Computed values

## WCoRu2 (#63)
r²SCAN results
volume of the unit cell (Z = 4): 211.2 Å³

## AlGaAs2 (#123)
SevenNet-l3i5 (machine-learned potential) results
volume of the unit cell: 76.01 Å³
number of formula units Z: 1

## LuTiSi (P4/nmm)
r²SCAN results
volume of the unit cell: 117.2 Å³
number of formula units Z: 2

## MgHg2SeTe2 (#156)
GGA-PBEsol results
volume of the unit cell: 193.1 Å³
number of formula units Z: 1
volume per atom: 32.19 Å³

## LiBiHf2O6 (#146)
DFT-LDA results
volume of the unit cell (hexagonal axes): 373.2 Å³
number of atoms in the cell: 30
volume per atom: 12.44 Å³

## Al3B5As8 (Cm)
PET-MAD-S 1.6 (machine-learned potential) results
volume of the unit cell (32 atoms): 555.5 Å³

## IrCu (P-6m2)
SevenNet-0 (machine-learned potential) results
volume of the unit cell: 27.13 Å³
number of atoms in the cell: 2

## ScAlN2 (#31)
DFT-LDA results
remark: doubtful: it relaxed to a cell whose proportions differ from the given one's by over 8%
volume of the unit cell: 90.11 Å³
number of formula units Z: 2

## rock salt calcium oxide (#225)
GGA-PBEsol results
volume of the unit cell: 108.9 Å³
number of atoms in the cell: 8

## Pb2NiVO6 (#12)
PBE+U results
volume of the unit cell (Z = 2): 243.6 Å³
volume per atom: 12.18 Å³

## Be3Zn3S5Se (#156)
PET-MAD-S 1.6 (machine-learned potential) results
volume of the unit cell (Z = 1): 209.6 Å³

## Al4SiC2 (#143)
r²SCAN results
volume of the unit cell: 842.3 Å³
number of formula units Z: 9

## HgTe (mercury telluride) (#216)
r²SCAN results
volume of the unit cell (8 atoms): 284.7 Å³
volume per atom: 35.59 Å³

## Hf5Sb4 (I4/m)
GGA-PBEsol results
volume of the unit cell: 431.1 Å³
number of formula units Z: 2

## TiPtSiGe (#31)
PET-OMAD-S (machine-learned potential) results
volume of the unit cell (Z = 2): 125.2 Å³

## TaCo2Al (#123)
GGA-PBE results
volume of the unit cell (4 atoms): 53.05 Å³
volume per atom: 13.26 Å³

## Rb5ErHfMo6O24 (#167)
r²SCAN results
volume of the unit cell (hexagonal axes): 3896 Å³
number of atoms in the cell: 222
volume per atom: 17.55 Å³

## In5Sb3S3 (Pmm2)
PET-OMat-S (machine-learned potential) results
volume of the unit cell: 380.9 Å³
number of atoms in the cell: 11
volume per atom: 34.63 Å³

## PbH3Br (#36)
rVV10 results
volume of the unit cell (Z = 4): 378.7 Å³

## C7H5N (benzonitrile) (#7)
PET-OMAD-S+D3(BJ) (machine-learned potential) results
volume of the unit cell: 252.7 Å³
number of formula units Z: 2

## BaMgCu (#139)
r²SCAN results
volume of the unit cell: 375.8 Å³
number of formula units Z: 4

## BaLa3Cr4O12 (#6)
PBE+U results
volume of the unit cell (Z = 1): 246.2 Å³
volume per atom: 12.31 Å³

## La2PdSi (Amm2)
HSE results
volume of the unit cell: 211.8 Å³
number of atoms in the cell: 8
volume per atom: 26.47 Å³

## Mg2Zr (#12)
r²SCAN results
volume of the unit cell: 268.7 Å³
number of atoms in the cell: 12
volume per atom: 22.39 Å³